Computed values

We ran r2SCAN meta-GGA on BaSnSr [F4̄3m, #216] and found that its E_hull is 68 meV per atom, its cohesive energy Ec is 3.09 eV/atom, its density is 4.09 g cm⁻³ and its ΔEf with SOC is -0.725 eV/atom.
When C₁₁H₁₂O₂ [P1̄, #2] is calculated with r²SCAN+rVV10, the E_hull is 117 meV per atom, the cohesive energy Ec is 4.98 eV/atom and the density is 1.40 g cm⁻³.